First-principles data

layered LiRhO2 (R-3m) was studied in r2SCAN, where its energy above hull equals 0.0 meV/atom, its cohesive energy equals 4.60 eV/atom and its density equals 6.27 g/cm³.
Within r2SCAN, PbCdSn2Sb4 (#82) is found to have a lowest optical phonon at the zone centre (negative if imaginary) of 21.69 cm⁻¹.
Sr2Ag3RuO6 (C2/m) was studied in r2SCAN (remark: has imaginary modes), where its most imaginary phonon frequency equals -29 cm-1 and its highest phonon frequency equals 679 cm-1.
FeSb2 (#140) (on the lattice of FeBi2) was studied in PBEsol+SOC, where its density of states within about 0.2 eV of the Fermi level equals 0.878 states/eV per atom, its largest spin moment on one atom equals 2.530 μB and its largest orbital moment on one atom, in size equals 0.122 μB.
LaAlSn (P-6m2) was studied in r2SCAN, where its formation energy equals -0.68 eV/atom.
a tetragonal YSi2(001)/cubic PtSn2(111) junction was studied in r2SCAN+rVV10, where its work of separation equals 1.29 J/m², its shortest distance across equals 2.50 Å and its contact potential equals 0.21 eV.
Within r2SCAN+rVV10, CuZn2SbSe4 (#121) is found to have a mean Bader basin volume (Cu) of 15.5 Å³, a mean Bader basin volume (Zn) of 15.0 Å³, a mean Bader basin volume (Sb) of 28.2 Å³ and a mean Bader basin volume (Se) of 30.7 Å³.
Within HSE06, the oxygen interstitial adjacent to the oxygen interstitial in β-Si3N4 (remark: O_i–O_i can rearrange into a lower defect) is found to have a metastable transition level above valence band (-2/-3) of 5.09 eV and a metastable transition level below conduction band (-2/-3) of 0.68 eV.
NaBa4Sb3O12 (#229) (at 600 K) was studied in r2SCAN, where its cubic forces at classical thermal displacements percent of harmonic equals 23, its four phonon percent of heat carrying phonons scattering equals 18 and its tunnelling percent of conductivity equals 31.
Within r2SCAN, CoPdSb4 (P2/m) is found to have a field gradient Vzz (Co) of -0.94 ×10²¹ V/m², a field gradient's asymmetry (Co) of 0.71, a quadrupole coupling size (Co) of 9.59 MHz, a highest NQR line (Co) of 1.94 MHz, a field gradient Vzz (Pd) of -3.94 ×10²¹ V/m² and a field gradient's asymmetry (Pd) of 1.
Within r2SCAN+rVV10, BiCuIn4Se8 (#160) is found to have a formation energy of -0.56 eV/atom.
Rh2Al9 (P21/c) (at 300 K) was studied in r2SCAN, where its median free path (heat carriers) equals 24 nm, its median speed (heat carriers) equals 3.8 km/s and its median lifetime (heat carriers) equals 5.8 ps.
CsMoO2(NO3)3 (#5) was studied in r2SCAN, where its shear modulus equals 5.7 GPa, its Young's modulus equals 14.8 GPa, its Poisson ratio equals 0.29, its density equals 2.97 g/cm³, its hydrostatic bulk modulus equals 11.2 GPa and its universal anisotropy index equals 0.64.
Within r2SCAN+U, CuFeCrO3 (#2) is found to have a formation energy of -1.61 eV/atom.
Tl3Mg2MnCl9 (#164) was studied in r2SCAN+U+rVV10, where its sizes of spin moments (with spin-orbit coupling, Mn) equals 4.46 μB.
Within r2SCAN with HSE06 band edges, lanthanum substituting for calcium in CaGe2O5 (#2) (remark: further charges may be stable) is found to have a transition level above valence band (+1/0) of 4.58 eV and a transition level below conduction band (+1/0) of 0.04 eV.